Ag2Br6Rb (C2/m)
functional: r²SCAN+rVV10
volume of the unit cell: 609.1 Å³
number of atoms in the cell: 18
volume per atom: 33.84 Å³

PtS8SnV2 (P2/m)
functional: BEEF-vdW
remark: doubtful: it relaxed to a cell whose proportions differ from the given one's by over 8%
unit-cell volume (12 atoms): 260.1 Å³

Sc3Sn7 (Cmmm)
functional: r²SCAN
volume of the conventional unit cell (20 atoms): 478.8 Å³
volume per atom: 23.94 Å³

Ba3Nb2O8 (R-3)
functional: r²SCAN
unit cell volume (hexagonal axes): 680.9 Å³
number of atoms in the cell: 39

Fe2IrMn (Amm2)
functional: r²SCAN
unit cell volume: 212.2 Å³
number of formula units Z: 4
volume per atom: 13.26 Å³

Cs4CuKO2Se (P4/mmm)
functional: vdW-DF3-opt1
unit-cell volume (Z = 1): 295.4 Å³

neodymium orthoferrite (NdFeO3)
functional: BLYP
unit cell volume (Z = 4): 251.4 Å³

NaIn2Cl3 (Immm)
functional: PBEsol
unit-cell volume: 330.8 Å³
number of atoms in the cell: 12

calcite-type magnesium carbonate
functional: r²SCAN+D4
cell volume (hexagonal axes): 276.0 Å³
number of atoms in the cell: 30
volume per atom: 9.200 Å³

AlAu2Hf (Fm-3m)
functional: r²SCAN
volume of the conventional unit cell (Z = 4): 283.5 Å³

Gd2S3-type scandium sesquioxide
functional: r²SCAN
unit-cell volume (Z = 4): 206.4 Å³

ordered Mg0.5Hg0.5Se (P-6m2)
functional: PET-MAD-S 1.6 (machine-learned potential)
conventional cell volume: 108.5 Å³
number of atoms in the cell: 4
volume per atom: 27.13 Å³